Computed values

Crystal; Space group; Theory; Result
CaSn2As; P4/mmm; DFT (PBEsol); "cell volume (Z = 1) 95.97 Å³; volume per atom 23.99 Å³"
Ta2MoN3; #190; hybrid DFT (HSE06); cell volume (12 atoms) 132.8 Å³
Al3GaS4F4; #156; rVV10; "cell volume 232.2 Å³; number of atoms in the cell 12; volume per atom 19.35 Å³"
SnCSi2O8; #156; DFT (PBEsol); "cell volume 209.7 Å³; number of formula units Z 1; volume per atom 17.48 Å³"